Calculated properties

tetragonal Ba2Pd4ZnGe3 (barium palladium zinc germanide) in P-4m2 by r²SCAN → unscreened free-carrier plasma energy ħω_p 4.17 eV, smallest principal value of unscreened ħω_p 3.13 eV, ħω of the lowest plasmon 11.98 eV, −ε_1/ε_2 at 633 nm 0.53, solar absorptance of an opaque sample 38 %, fraction of daylight transmitted by a 10-nm-thick film 41 %
Pd3BiSe in Imma by r²SCAN → unscreened free-carrier plasma energy ħω_p 4.19 eV, smallest principal value of unscreened ħω_p 3.60 eV, ħω of the lowest plasmon 14.10 eV, −ε_1/ε_2 at 633 nm 0.39, solar absorptance of an opaque sample 38 %, fraction of daylight transmitted by a 10-nm-thick film 30 %
Ag2AuF in R3m by r²SCAN → unscreened free-carrier plasma energy ħω_p 5.84 eV, smallest principal value of unscreened ħω_p 2.48 eV, threshold photon energy ħω_ib for interband absorption 2.19 eV, solar absorptance of an opaque sample 38 %, fraction of daylight transmitted by a 10-nm-thick film 48 %, width of the hyperbolic frequency range 1.36 eV
LaAs2 in I41/amd by r²SCAN → unscreened free-carrier plasma energy ħω_p 4.78 eV, smallest principal value of unscreened ħω_p 1.10 eV, ħω of the lowest plasmon 15.46 eV, solar absorptance of an opaque sample 45 %, width of the hyperbolic frequency range 0.42 eV
tetragonal Ir2ZnB2 (iridium zinc boride) in I4/mmm by r²SCAN → unscreened free-carrier plasma energy ħω_p 2.96 eV, smallest principal value of unscreened ħω_p 1.16 eV, ħω of the lowest plasmon 23.20 eV, solar absorptance of an opaque sample 52 %, fraction of daylight transmitted by a 10-nm-thick film 36 %, width of the hyperbolic frequency range 0.00 eV
orthorhombic Ba-Pd-Zn compound BaPd2Zn5 in Immm by r²SCAN → unscreened free-carrier plasma energy ħω_p 4.97 eV, smallest principal value of unscreened ħω_p 4.31 eV, ħω of the lowest plasmon 10.64 eV, −ε_1/ε_2 at 633 nm 1.6, solar absorptance of an opaque sample 24 %, fraction of daylight transmitted by a 10-nm-thick film 34 %
Heusler SnHfCo2 in Fm-3m by r²SCAN → unscreened free-carrier plasma energy ħω_p 3.26 eV, ħω of the lowest plasmon 17.80 eV, solar absorptance of an opaque sample 55 %, fraction of daylight transmitted by a 10-nm-thick film 19 %, avg. Im ε_inter for λ from 800 to 2500 nm 7.7
orthorhombic V-Rh-Ir compound VRh5Ir6 in Immm by r²SCAN → unscreened free-carrier plasma energy ħω_p 5.23 eV, smallest principal value of unscreened ħω_p 4.71 eV, −ε_1/ε_2 at 633 nm 0.67, solar absorptance of an opaque sample 20 %, fraction of daylight transmitted by a 10-nm-thick film 8 %, width of the hyperbolic frequency range 0.00 eV
CeRuSn in C2/m by r²SCAN → unscreened free-carrier plasma energy ħω_p 1.64 eV, smallest principal value of unscreened ħω_p 1.26 eV, ħω of the lowest plasmon 13.74 eV, solar absorptance of an opaque sample 49 %, fraction of daylight transmitted by a 10-nm-thick film 23 %, width of the hyperbolic frequency range 0.00 eV
tetragonal Ta-Co-Ni compound Ta4CoNi in I422 by r²SCAN → unscreened free-carrier plasma energy ħω_p 3.67 eV, ħω of the lowest plasmon 20.66 eV, −ε_1/ε_2 at 633 nm 0.06, solar absorptance of an opaque sample 38 %, fraction of daylight transmitted by a 10-nm-thick film 18 %, width of the hyperbolic frequency range 0.00 eV
tetragonal Rh-Pd-Pt compound RhPd4Pt5 in P4/mmm by r²SCAN → unscreened free-carrier plasma energy ħω_p 6.62 eV, smallest principal value of unscreened ħω_p 5.79 eV, −ε_1/ε_2 at 633 nm 1.1, solar absorptance of an opaque sample 21 %, fraction of daylight transmitted by a 10-nm-thick film 18 %, width of the hyperbolic frequency range 0.00 eV
tetragonal Ti-Au-Zn compound Ti2AuZn in P4/mmm by r²SCAN → unscreened free-carrier plasma energy ħω_p 4.92 eV, smallest principal value of unscreened ħω_p 4.24 eV, ħω of the lowest plasmon 13.52 eV, solar absorptance of an opaque sample 42 %, fraction of daylight transmitted by a 10-nm-thick film 28 %, width of the hyperbolic frequency range 0.00 eV
orthorhombic Ti-Nb-Ni compound TiNbNi in Ima2 by r²SCAN → unscreened free-carrier plasma energy ħω_p 3.13 eV, smallest principal value of unscreened ħω_p 3.07 eV, ħω of the lowest plasmon 10.11 eV, −ε_1/ε_2 at 633 nm 0.40, solar absorptance of an opaque sample 34 %, fraction of daylight transmitted by a 10-nm-thick film 20 %
HfZrPd2Au2In2 in P-4m2 by r²SCAN → unscreened free-carrier plasma energy ħω_p 4.95 eV, ħω of the lowest plasmon 12.66 eV, solar absorptance of an opaque sample 46 %, fraction of daylight transmitted by a 10-nm-thick film 34 %, width of the hyperbolic frequency range 0.00 eV, avg. Im ε_inter for λ from 800 to 2500 nm 24
Cu3TeS2 in C2/m by r²SCAN → unscreened free-carrier plasma energy ħω_p 2.65 eV, smallest principal value of unscreened ħω_p 2.11 eV, ħω of the lowest plasmon 18.10 eV, −ε_1/ε_2 at 633 nm 0.22, solar absorptance of an opaque sample 51 %, fraction of daylight transmitted by a 10-nm-thick film 52 %
rhombohedral Ti3NbS8 (titanium niobium sulfide) in R-3m by r2SCAN+rVV10 → unscreened free-carrier plasma energy ħω_p 2.65 eV, smallest principal value of unscreened ħω_p 1.34 eV, ħω of the lowest plasmon 7.65 eV, solar absorptance of an opaque sample 64 %, fraction of daylight transmitted by a 10-nm-thick film 45 %, width of the hyperbolic frequency range 0.09 eV
tetragonal Pd-Cu-Zn compound Pd2CuZn in P4/mmm by r²SCAN → unscreened free-carrier plasma energy ħω_p 5.76 eV, smallest principal value of unscreened ħω_p 5.61 eV, −ε_1/ε_2 at 633 nm 0.49, solar absorptance of an opaque sample 36 %, fraction of daylight transmitted by a 10-nm-thick film 28 %, width of the hyperbolic frequency range 0.00 eV
rhombohedral Pd-Cu-Ag compound Pd2CuAg in R3m by r²SCAN → unscreened free-carrier plasma energy ħω_p 6.32 eV, smallest principal value of unscreened ħω_p 5.60 eV, −ε_1/ε_2 at 633 nm 0.46, solar absorptance of an opaque sample 33 %, fraction of daylight transmitted by a 10-nm-thick film 27 %, width of the hyperbolic frequency range 0.00 eV
orthorhombic W-Pt compound W3Pt11 in Amm2 by r²SCAN → unscreened free-carrier plasma energy ħω_p 2.81 eV, smallest principal value of unscreened ħω_p 2.29 eV, solar absorptance of an opaque sample 37 %, fraction of daylight transmitted by a 10-nm-thick film 11 %, width of the hyperbolic frequency range 0.00 eV, avg. Im ε_inter for λ from 800 to 2500 nm 52
monoclinic Mo2Ti4Si3C3 in C2/c by r²SCAN → unscreened free-carrier plasma energy ħω_p 3.39 eV, smallest principal value of unscreened ħω_p 2.64 eV, ħω of the lowest plasmon 21.37 eV, solar absorptance of an opaque sample 45 %, fraction of daylight transmitted by a 10-nm-thick film 27 %, width of the hyperbolic frequency range 0.00 eV
tetragonal Sc-Zr-Zn compound Sc3ZrZn2 in P4/mmm by r²SCAN → unscreened free-carrier plasma energy ħω_p 3.33 eV, smallest principal value of unscreened ħω_p 2.36 eV, ħω of the lowest plasmon 13.86 eV, solar absorptance of an opaque sample 45 %, fraction of daylight transmitted by a 10-nm-thick film 29 %, width of the hyperbolic frequency range 0.00 eV
tetragonal Ba-Mg-Au-Sn compound Ba2MgAu3Sn4 in P-4m2 by r²SCAN → unscreened free-carrier plasma energy ħω_p 4.25 eV, smallest principal value of unscreened ħω_p 3.00 eV, ħω of the lowest plasmon 11.32 eV, solar absorptance of an opaque sample 44 %, fraction of daylight transmitted by a 10-nm-thick film 31 %, width of the hyperbolic frequency range 0.00 eV
hexagonal Pd2SnTe (palladium tin telluride) in P-6m2 by r²SCAN → unscreened free-carrier plasma energy ħω_p 4.90 eV, smallest principal value of unscreened ħω_p 4.45 eV, ħω of the lowest plasmon 15.54 eV, −ε_1/ε_2 at 633 nm 0.39, solar absorptance of an opaque sample 39 %, fraction of daylight transmitted by a 10-nm-thick film 26 %
Ba2Au7Al12 in P-6 by r²SCAN → unscreened free-carrier plasma energy ħω_p 3.55 eV, smallest principal value of unscreened ħω_p 2.65 eV, ħω of the lowest plasmon 13.12 eV, −ε_1/ε_2 at 633 nm 0.31, solar absorptance of an opaque sample 34 %, fraction of daylight transmitted by a 10-nm-thick film 20 %